Simulation summary

r2SCAN meta-GGA predicts that La2Pd2O7 (Fd-3m) has a rms displacement along one axis at 0 K (La) of 0.034 Å, a rms displacement along one axis at 0 K (Pd) of 0.029 Å and a rms displacement along one axis at 0 K (O) of 0.055 Å. r2SCAN meta-GGA gives MnP-type FeAs (#62) a rms displacement along one axis at 0 K (Fe) of 0.040 Å and a rms displacement along one axis at 0 K (As) of 0.036 Å. r2SCAN meta-GGA gives FrY3F10 (Fm-3m) a rms displacement along one axis at 0 K (Fr) of 0.034 Å, a rms displacement along one axis at 0 K (Y) of 0.035 Å and a rms displacement along one axis at 0 K (F) of 0.062 Å. r2SCAN meta-GGA predicts that tetragonal Zn2SnGeP4 (#82) has a rms displacement along one axis at 0 K (Zn) of 0.046 Å, a rms displacement along one axis at 0 K (Sn) of 0.037 Å, a rms displacement along one axis at 0 K (Ge) of 0.040 Å and a rms displacement along one axis at 0 K (P) of 0.048 Å. r²SCAN+rVV10 gives tetragonal Cs3CdCl5 (#140) a rms displacement along one axis at 0 K (Cs) of 0.052 Å, a rms displacement along one axis at 0 K (Cd) of 0.049 Å and a rms displacement along one axis at 0 K (Cl) of 0.073 Å. r2SCAN meta-GGA predicts that Co2AlSi2 (P-3m1) has a rms displacement along one axis at 0 K (Co) of 0.037 Å, a rms displacement along one axis at 0 K (Al) of 0.048 Å and a rms displacement along one axis at 0 K (Si) of 0.047 Å. r2SCAN meta-GGA predicts that NbRhSi (Pnma) has a rms displacement along one axis at 0 K (Nb) of 0.033 Å, a rms displacement along one axis at 0 K (Rh) of 0.031 Å and a rms displacement along one axis at 0 K (Si) of 0.043 Å. r²SCAN+U predicts that monoclinic NiCoP2O7 (#5) has a rms displacement along one axis at 0 K (Ni) of 0.042 Å, a rms displacement along one axis at 0 K (Co) of 0.046 Å, a rms displacement along one axis at 0 K (P) of 0.039 Å and a rms displacement along one axis at 0 K (O) of 0.060 Å. r²SCAN+rVV10 predicts that monoclinic SiC2N6H12F6 (#12) has a rms displacement along one axis at 0 K (Si) of 0.052 Å, a rms displacement along one axis at 0 K (C) of 0.065 Å, a rms displacement along one axis at 0 K (N) of 0.079 Å, a rms displacement along one axis at 0 K (H) of 0.143 Å and a rms displacement along one axis at 0 K (F) of 0.072 Å. r²SCAN+rVV10 gives orthorhombic Sc2Te3 (#71) a rms displacement along one axis at 0 K (Sc) of 0.050 Å and a rms displacement along one axis at 0 K (Te) of 0.041 Å. r2SCAN meta-GGA gives post-perovskite MgGeO3 (#63) a rms displacement along one axis at 0 K (Mg) of 0.060 Å, a rms displacement along one axis at 0 K (Ge) of 0.033 Å and a rms displacement along one axis at 0 K (O) of 0.050 Å. r2SCAN meta-GGA predicts that Na6Be8O11 (P-1) has a rms displacement along one axis at 0 K (Na) of 0.070 Å, a rms displacement along one axis at 0 K (Be) of 0.061 Å and a rms displacement along one axis at 0 K (O) of 0.059 Å. r2SCAN meta-GGA gives C15b MgCu4Sn a rms displacement along one axis at 0 K (Mg) of 0.060 Å, a rms displacement along one axis at 0 K (Cu) of 0.046 Å and a rms displacement along one axis at 0 K (Sn) of 0.038 Å. r2SCAN meta-GGA gives orthorhombic CoNiSi (#62) a rms displacement along one axis at 0 K (Co) of 0.039 Å, a rms displacement along one axis at 0 K (Ni) of 0.039 Å and a rms displacement along one axis at 0 K (Si) of 0.047 Å. r2SCAN meta-GGA gives pyrochlore Lu2Ge2O7 (#227) a rms displacement along one axis at 0 K (Lu) of 0.032 Å, a rms displacement along one axis at 0 K (Ge) of 0.031 Å and a rms displacement along one axis at 0 K (O) of 0.050 Å. r²SCAN+rVV10 gives orthorhombic Rb2CuCl3 (#62) a rms displacement along one axis at 0 K (Rb) of 0.053 Å, a rms displacement along one axis at 0 K (Cu) of 0.061 Å and a rms displacement along one axis at 0 K (Cl) of 0.062 Å.